Calculated properties

LiInMo₃O₈ (P3m1), vanadium replacing lithium by r2SCAN with HSE06 band edges (remark: further charges may be stable) -> full width at half maximum of the emission band at room temperature for electron capture at charge +2 0.36 eV
BaMoF₇ (P2₁/c) by r2SCAN+U -> saturation magnetisation μ_0M_s 0.085 T
CoRhIO₆ (P-31c) by r²SCAN -> Co 3d electron count per atom (filled states) 7.2, band center ε_3d − E_VBM of occupied Co states -2.17 eV, Rh 4d electron count per atom (filled states) 7.2, band center ε_4d − E_VBM of occupied Rh states -2.54 eV, I 5p electron count per atom (filled states) 1.5, band center ε_5p − E_VBM of occupied I states -7.90 eV
Rb₆IBr₅ (C2/m) by r2SCAN+rVV10 -> ΔE_hull 7 meV atom⁻¹, cohesive energy E_c 3.09 eV atom⁻¹, D_calc 3.46 g/cm^3, DFT+SOC formation energy -1.927 eV atom⁻¹
Ti₂CoNi (110) surface (P4/mmm) by r²SCAN -> WF 4.08 eV
Ba₂ZnF₆ (I4/mmm), O_F center, 4c lattice site at (0, 0.5, 0) in reduced coordinates by r2SCAN with HSE06 band edges -> ZPL of the conduction-band-to-defect transition (initial charge state 0) 4.83 eV, Franck–Condon shift for electron capture at charge 0 1.58 eV, average phonon energy for electron capture in charge state 0 35 meV, lower bound on the Huang–Rhys factor S for electron capture in charge state 0 44.9, classical barrier for nonradiative electron capture in the 0 charge state 1.66 eV, photoluminescence peak energy for radiative recombination of a conduction-band electron with the defect in charge state 0 3.24 eV
LaTaON₂ (Fmmm), conduction electrons by HSE06 + SOC -> thermoelectric power (TEP) at 600 K with doping of 1e+18 per cubic centimetre -608 uV/K, thermoelectric power (TEP) at 600 K with doping of 1e+19 per cubic centimetre -410 uV/K, thermoelectric power (TEP) at 600 K with doping of 1e+20 per cubic centimetre -220 uV/K, thermoelectric power (TEP) at 600 K with doping of 1e+21 per cubic centimetre -72 uV/K
Ag₂HgSiOTe₃ (Cm) by HSE -> atomic volume 28.8 Å³ per atom
Tm₂ReC₂ (Pnma) by r²SCAN -> mean Tm Bader volume 14.5 Å³, mean Re Bader volume 21.9 Å³, mean C Bader volume 13.9 Å³
CsBa₂Fe₂F₁₁ (I4/mmm) by r2SCAN+U -> Fe–F nearest-neighbor distance 1.93 Å, Ba–F nearest-neighbor distance 2.78 Å, Cs–F nearest-neighbor distance 3.12 Å
Sr₂HgO₃ (R-3m) by WC -> atomic volume 18.6 Å³ per atom
Mg₅ZnO₆ (P2/m) by PET-OMat-S (machine-learned potential) -> atomic volume 9.7 Å³ per atom
Ca4PtN (C2/c) by r²SCAN -> absorption cross section per unit volume of a small sphere in water from 400 to 700 nm 28 μm²/μm³, absorption cross section per unit volume of a small sphere in water from 700 to 1350 nm 13 μm²/μm³
Rb₂AgAs₃Se₆ (P2₁/c), V_Rb center, 4e Wyckoff site, (x, y, z) = (0.08, 0.11, 0.23) by r2SCAN+rVV10 with HSE06 band edges -> N_unpaired (q = 0) 1, N_unpaired (q = -1) 0.00
cubic ErSb(100)/tetragonal GeO₂(100) interface by r2SCAN+rVV10 -> shortest nearest-neighbor distance across the interface 2.17 Å, potential step due to the interface dipole -1.76 eV
K₂HgTe₂ (Ibam) by r2SCAN+rVV10 -> D_calc 4.72 g/cm^3, formation energy with respect to competing phases -25 meV atom⁻¹, cohesive energy E_c 2.40 eV atom⁻¹
CaAu₄Zn₂Sn (R-3m) by r²SCAN -> interband part of Im ε(ω) at a photon energy of 0.5 eV 99, interband part of Im ε(ω) at a photon energy of 0.75 eV 45, interband part of Im ε(ω) at a photon energy of 1 eV 39, interband part of Im ε(ω) at a photon energy of 1.25 eV 35, interband part of Im ε(ω) at a photon energy of 1.5 eV 36, interband part of Im ε(ω) at a photon energy of 2 eV 22
CaIn₂O₄ (100) surface (Fd-3m), top layer half a layer of Ca, then 2 O, from the bulk band edges by r²SCAN -> conduction band minimum below the vacuum level 3.24 eV
BaCa3Se4 (P63/mmc), at 600 K by r2SCAN+rVV10 -> κ_ph ∥ a 2.5 W/(m K), lattice thermal conductivity along the b axis 2.5 W/(m K), lattice thermal conductivity along the c axis 2.1 W/(m K)
Hf2CrSi2 (C2/m), spins ferromagnetic by r2SCAN+rVV10 (remark: doubtful: it includes the strain energy of another functional's geometry) -> enthalpy of formation -0.65 eV atom⁻¹
Co₈CP₂₄ (Pmmm), spin polarisation off by r²SCAN -> atomic volume 14.0 Å³ per atom
Ga3P2Sb (I-4m2) by r²SCAN -> lowest optical phonon frequency at Γ (imaginary shown as negative) 70.75 cm⁻¹, orientation-averaged phonon thermal conductivity at room temperature 28.09 W/(m K), lattice thermal conductivity perpendicular to the c axis at room temperature 32.00 W/(m K), isotropic average of the lattice thermal conductivity tensor at room temperature in the absence of isotopic disorder 29.23 W/(m K)
FeAlF₅ (Cmcm) by r2SCAN+U -> maximum atomic magnetic moment μ_max 3.42 μ_B, saturation magnetisation μ_0M_s 0.00 T, energy by which FM order is favored over the best competing order -1 meV per magnetic atom
CaGaP (Pnma) by Boltzmann equation in r2SCAN (remark: without scattering by electrons; metallic, and in good metals electrons carry most of the heat; the lattice part leaves out scattering by electrons, so may be too high) -> κ_ph anisotropy ratio (max/min, 300 K, r2SCAN-BTE) 1.89, lowest principal lattice thermal conductivity at room temperature from the phonon Boltzmann equation with r2SCAN force constants 3.00 W/(m K), r²SCAN-calculated mean κ_ph at room temperature 3.95 W/(m K)
hexagonal Ge₂Bi₂Te₅ (P-3m1) by HSE -> computed energy gap 1.01 eV
InGaPSb (P3m1) by WC (remark: without LO-TO splitting) -> highest phonon wavenumber at q = 0 (without LO–TO splitting) 333 cm⁻¹
TaTl₃Po₄ (I-43m) by r2SCAN+rVV10 -> energy spacing of the two uppermost valence bands 0.00 eV
YZrBi (P4/nmm) by GGA-PBEsol -> density of states within about 0.2 eV of the Fermi energy 0.888 states/eV per atom, G_Hill 36.66 GPa, aggregate Young's modulus Y (VRH) 95.76 GPa, c11 104.7 GPa, c12 76.58 GPa, c13 56.94 GPa
CaMnCr4Se8 (F-43m) by r²SCAN -> lowest optical phonon frequency at Γ (imaginary shown as negative) 81.92 cm⁻¹
Zr₃MnRu₄ (P4/mmm) by r²SCAN (remark: metallic, and in good metals electrons carry most of the heat) -> B/G 2.12, longitudinal wave velocity 5.76 km s⁻¹, shear wave velocity 3.10 km s⁻¹, average sound velocity 3.46 km s⁻¹, Debye temperature (Θ_D) 404 K, lower limit of lattice thermal conductivity 1.0 W/(m K)
KErO₂ (R-3m), evaluated at temperature T = 600 K by r²SCAN -> κ_ph ∥ a 5.8 W/(m K), lattice thermal conductivity along the b axis 5.8 W/(m K), lattice thermal conductivity along the c axis 2.1 W/(m K)
Cu2CdO4 (I41/a), holes by HSE06 + SOC -> maximum power factor per unit relaxation time (PF/τ) at room temperature 9.3 ×10¹⁰ W/(m K² s), maximum power factor per unit relaxation time (PF/τ) at 600 K 17 ×10¹⁰ W/(m K² s), maximum power factor per unit relaxation time (PF/τ) at 900 K 19 ×10¹⁰ W/(m K² s)